r2SCAN meta-GGA predicts that La3Mg2In3 (Immm) has a magnetic moment of 0.0 μB per atom.